Computed values

When monoclinic AlSc6P2Se3 (C2/m, no. 12) is calculated with r2SCAN meta-GGA, the real permittivity ε′ at 633 nm is 1.3 and the imaginary permittivity ε″ at 633 nm is 9.9.

When TaPd14Cu (P4/mmm) is calculated with r2SCAN meta-GGA, the real permittivity ε′ at 633 nm is -12 and the imaginary permittivity ε″ at 633 nm is 23.

We ran r2SCAN meta-GGA on TiIr2Zn (Fm-3m) and found that its real permittivity ε′ at 633 nm is 7.3 and its imaginary permittivity ε″ at 633 nm is 34.

We ran r2SCAN meta-GGA on tetragonal Ru2VTi3 (P4/mmm, no. 123) and found that its real permittivity ε′ at 633 nm is 17 and its imaginary permittivity ε″ at 633 nm is 32.

We ran r2SCAN meta-GGA on trigonal Ga2Ni4Ti3 (P-3m1, no. 164) and found that its real permittivity ε′ at 633 nm is 8.3 and its imaginary permittivity ε″ at 633 nm is 17.

We ran r2SCAN meta-GGA on orthorhombic Zn3RhSc4 (Pmmm, no. 47) and found that its real permittivity ε′ at 633 nm is -1.0 and its imaginary permittivity ε″ at 633 nm is 15.

When orthorhombic GaZn2Y2 (Cmmm, no. 65) is calculated with r2SCAN meta-GGA, the real permittivity ε′ at 633 nm is -0.36 and the imaginary permittivity ε″ at 633 nm is 13.

We ran r2SCAN meta-GGA on monoclinic Ga2Ag4La3 (C2/m, no. 12) and found that its real permittivity ε′ at 633 nm is -7.9 and its imaginary permittivity ε″ at 633 nm is 14.